DFT results

Compound, Space group, System, Theory, Remark, Result
Rb₂HgGeBr₆, R3̄, -, r²SCAN+rVV10, -, calculated energy band gap 0.57 eV
NaGaHfCl6, P-31c, -, r²SCAN+rVV10, -, DOS effective mass md* of the conduction band 2.5 m0; effective density of states for electrons at T = 300 K 9.7e+19 cm⁻³; gap to the next-higher conduction band 0.21 eV; hole effective mass mh* 0.79 m0; density-of-states mass md* for holes 0.76 m0; Nv at 300 K 1.7e+19 cm⁻³
TlZn₄Sb₃O₁₂, R3, -, DFT (r2SCAN), -, 15 component of the elastic stiffness tensor in Voigt notation 10.5 GPa
ScMg2Au3, P4/mmm, -, DFT (r2SCAN), -, spectral width of the hyperbolic regime 0.00 eV; average interband dielectric loss factor ε″ over the 800–2500 nm band 39
Rb₃PtH₅, P4/mbm, -, DFT (r2SCAN), -, √⟨u²⟩ per Cartesian component for Rb at 0 K 0.061 Å; √⟨u²⟩ per Cartesian component for Pt at 0 K 0.042 Å; √⟨u²⟩ per Cartesian component for H at 0 K 0.166 Å
Ta2CrFeRu2, C2/m, "+4.5% uniaxial strain along [100], other dimensions held", MACE-MPA-0 (machine-learned potential), -, strain energy per atom 27.35 meV per atom; uniaxial stress (tension positive) 12.31 GPa
Pb₃CdSe₄, C2/m, "ε_biax = -2.25% in the (010) plane, all other strains zero", DFT (PBEsol), doubtful, "orientationally averaged electronic relative permittivity εr,∞ 20.55; directionally averaged long-wavelength refractive index 4.533"
Mg₂Ag₆Al, P4₂/mnm, -, DFT (r2SCAN), -, 11 component of the elastic stiffness tensor in Voigt notation 150 GPa; 12 component of the elastic stiffness tensor in Voigt notation 50.5 GPa; 13 component of the elastic stiffness tensor in Voigt notation 76.1 GPa; 33 component of the elastic stiffness tensor in Voigt notation 118 GPa; 44 component of the elastic stiffness tensor in Voigt notation 38.4 GPa; 66 component of the elastic stiffness tensor in Voigt notation 17.0 GPa